Computed values

r2SCAN+rVV10 gives C8H8N4O2S (#9) a splitting of the top two valence bands of 0.00 eV.
r²SCAN gives a P_i center in Zr2GaC MAX phase (remark: with one Ga atom pushed out of its site, with the framework broken) a P–host binding energy for a single guest atom of 2.32 eV.
r2SCAN+rVV10 gives Zr2CuGe4 (#63) a formation enthalpy of -0.60 eV/atom.
r2SCAN+rVV10 gives Tl2InCl3 (#63) a minimum indium–chlorine bond distance d_min of 2.71 Å and a minimum thallium–chlorine bond distance d_min of 3.07 Å.
r²SCAN gives the (20-21) surface plane of DyZn5 (#191) a surface energy σ of 1.30 J/m².
r²SCAN predicts that the (Re_Mo + H_i) complex in 2H-MoS2 (#194) has a metastable (+/2+) defect level above the top of the valence band of 0.10 eV and a metastable (0/+) defect level above the top of the valence band of 0.10 eV.
r²SCAN gives Y2InPb3 (#65) an interband contribution to ε2 at 3 eV of 14 and an interband contribution to ε2 at 5 eV of 7.0.
r²SCAN predicts that La2AgZn3In4 (#115) has an atomic volume of 23.2 Å³ per atom.
r²SCAN gives Co5Pt4 (I4/mmm) a magnetization of 1.15 T and a spin polarization P at the Fermi energy of -69 %.
r²SCAN gives YAcF6 (#84) a formation enthalpy of -4.43 eV/atom.
Boltzmann equation in r2SCAN gives Ge2N3H (#36) a mean relative phonon linewidth at 300 K (BTE, r2SCAN) of 10.32 %.
rev-vdW-DF2 predicts that ordered PbCaI0.5Br3.5 (#8) has a me* of 0.69 m0.
r²SCAN predicts that Ac2GeMoO8 (#82) has an energy above the convex hull of 0.0 meV per atom, a cohesion energy of 6.15 eV/atom, a density of 7.06 g cm⁻³ and a spin-orbit-corrected formation energy per atom of -2.871 eV/atom.
r²SCAN predicts that HfFe6Sn6 (#191) has a G-modulus of 64.9 GPa, a modulus of elasticity of 164 GPa, a Poisson's ratio (μ) of 0.26, a density of 9.19 g cm⁻³, a bulk modulus B of 114 GPa and an AU of 0.36.
r²SCAN gives SrAlIO6 (#163) (at 600 K) a lattice contribution to the thermal conductivity of 4.3 W/m·K, a κL (isotopically pure) of 4.3 W/m·K, a lattice thermal conductivity at a grain size of 100 nm of 3.5 W/m·K, a lattice thermal diffusivity of 1.5 mm²/s, an isochoric heat capacity Cv of 2.83 MJ/(m³ K) and a heat-capacity-weighted anharmonic phonon linewidth as a percentage of frequency of 2.3.
DD-r2SCANH gives a Bi_Mg center (site 1 of 3) in modified spinel Mg2SiO4 (1 in 8) (remark: doubtful) a calculated widest DOS gap near the Fermi level EF of 3.491 eV. Experiment gives undoped Mg2SiO4 (forsterite, Pnma) a band gap of 7.8 eV.
GGA-PBEsol predicts that CdMg2ZnS4 (P3m1) (P3m1 order with 30% unlike pairs) has an energy per atom referenced to the P3m1-ordered phase with 20% unlike pairs of 0.148 meV per atom.
r2SCAN+U predicts that BaCo2V2O8 (I41/acd) has an average volume of barium atoms by Bader partitioning of 22.6 Å3, an average volume of cobalt atoms by Bader partitioning of 8.9 Å3, an average volume of vanadium atoms by Bader partitioning of 7.4 Å3 and an average volume of oxygen atoms by Bader partitioning of 13.5 Å3.
HSE predicts that the (100) surface plane of AgZnAsO4 (#82) (12.4 Å film) has a surface energy σ of 0.58 J/m².
r2SCAN+rVV10 and r2SCAN predicts that K2CdSb(SH)S3 (#2) has a hole Fröhlich coupling constant of 4.09, an Eb (hole polaron) of 118 meV and an average ħω_LO of 27 meV.
r²SCAN predicts that ordered CuIn1.5Ga4.5 (#71) has a density of states at the Fermi energy of 0.34 per eV per atom.
r²SCAN predicts that Li4CaP2 (#166) has an incompressibility of 47 GPa.
r²SCAN gives GaMoO2 (P-6m2) a density of 5.50 g cm⁻³, an energy relative to competing phases of 319 meV per atom, a cohesion energy of 4.93 eV/atom and a DOS at EF of 0.24 per eV per atom.
HSE predicts that K2Na2ThS4 (C2/m) has a calculated minimum direct band gap of 3.595 eV.